Calculated properties

BaSc$_{2}$B$_{2}$O$_{7}$ [R32]
functional: GGA-PBEsol
cell volume (hexagonal axes): 629.2 Å³
number of formula units Z: 3
volume per atom: 17.48 Å³

YMgPd$_{2}$ [Fm$\bar{3}$m]
functional: r²SCAN
cell volume (Z = 4): 303.0 Å³

Ga$_{2}$TeSe$_{4}$ [I4/m]
functional: GGA-PBEsol
cell volume: 351.7 Å³
number of atoms in the cell: 14
volume per atom: 25.12 Å³

Ca$_{4}$Pt$_{2}$N [I4/mmm]
functional: r²SCAN
cell volume (Z = 2): 317.9 Å³
volume per atom: 22.71 Å³

SrCaTi$_{2}$O$_{6}$ [I$\bar{4}$2m]
functional: rigid-ion Morse (force field)
cell volume: 234.1 Å³
number of formula units Z: 2
volume per atom: 11.70 Å³

TiNb [Pm$\bar{3}$m]
functional: MS2
cell volume (Z = 1): 34.34 Å³

Ni3Ge [I4/mmm]
functional: r²SCAN
cell volume (Z = 2): 88.32 Å³
volume per atom: 11.04 Å³

Ca2PtZn [Amm2]
functional: PET-OMAD-S (machine-learned potential)
cell volume (Z = 2): 188.4 Å³
volume per atom: 23.55 Å³

SrSnV$_{2}$O$_{8}$ [P$\bar{3}$m1]
functional: GGA-PBEsol
cell volume (Z = 1): 184.1 Å³

NaLi$_{5}$O$_{6}$ [R32]
functional: r²SCAN
cell volume (hexagonal axes, Z = 3): 325.3 Å³
volume per atom: 9.035 Å³

PbSb2F12 [Pa-3]
functional: r2SCAN+rVV10
cell volume: 880.8 Å³
number of formula units Z: 4

CsCuPd$_{2}$S$_{4}$ [Cmmm]
functional: r²SCAN
cell volume (16 atoms): 422.7 Å³
volume per atom: 26.42 Å³

In2PN [P-4m2]
functional: PBE+D3(BJ)
cell volume: 81.29 Å³
number of atoms in the cell: 4

barium calcium tungstate (Ba$_{2}$CaWO$_{6}$) [I4/m]
functional: MS-PBEl
cell volume: 305.4 Å³
number of atoms in the cell: 20

Ta3Pd [Pm-3n]
functional: r²SCAN
cell volume (8 atoms): 137.8 Å³

rhombohedral Sn4SSeTe2 [R-3m]
functional: r²SCAN
cell volume (hexagonal axes): 694.0 Å³
number of formula units Z: 3
volume per atom: 28.92 Å³

γ-vanadium dihydride [Fm$\bar{3}$m]
functional: PET-OMAD-S (machine-learned potential)
cell volume (12 atoms): 72.10 Å³

Pr$_{2}$Pt$_{6}$Ga [C2/m]
functional: r²SCAN
cell volume: 340.4 Å³
number of formula units Z: 2

Hf$_{3}$TiO$_{8}$ [I$\bar{4}$2m]
functional: r²SCAN
cell volume: 261.5 Å³
number of formula units Z: 2

Sc$_{2}$InN$_{3}$ [I4/mmm]
functional: GGA-PBEsol
cell volume: 139.5 Å³
number of formula units Z: 2
volume per atom: 11.62 Å³

L12 Ni$_{3}$Pt
functional: r²SCAN
remark: doubtful
cell volume: 47.62 Å³
number of formula units Z: 1

monoclinic Sb2SSeTe [C2/m]
functional: DFT-LDA
cell volume (Z = 4): 537.6 Å³
volume per atom: 26.88 Å³

LaHf$_{2}$Zn$_{3}$In$_{6}$ [C2/m]
functional: GGA-PBEsol
cell volume: 499.3 Å³
number of formula units Z: 2

zincblende mercury telluride
functional: SevenNet-l3i5+D3(BJ) (machine-learned potential)
cell volume: 281.2 Å³
number of formula units Z: 4

FrRbK$_{2}$OI$_{2}$ [I4mm]
functional: HSE
cell volume (14 atoms): 567.4 Å³

face-centered cubic palladium
functional: GGA-PBE
cell volume (4 atoms): 61.22 Å³
volume per atom: 15.31 Å³

TmTb$_{2}$Ni$_{3}$Ga$_{8}$ [Immm]
functional: GGA-PBE
cell volume: 482.7 Å³
number of formula units Z: 2

Tl$_{2}$SnTe$_{3}$ [Pnma]
functional: r2SCAN+rVV10
cell volume: 1624 Å³
number of atoms in the cell: 48
volume per atom: 33.84 Å³

WCr$_{10}$ [C2/m]
functional: PET-OMat-S (machine-learned potential)
cell volume (Z = 2): 265.1 Å³

LaGa$_{2}$ [P6/mmm]
functional: rev-vdW-DF2
cell volume (3 atoms): 71.68 Å³

iodine monochloride (ICl) [P2$_{1}$/c]
functional: r2SCAN+rVV10
cell volume (16 atoms): 533.4 Å³

KMo$_{3}$Se$_{3}$ [P6$_{3}$/m]
functional: DFT-LDA
cell volume: 297.9 Å³
number of atoms in the cell: 14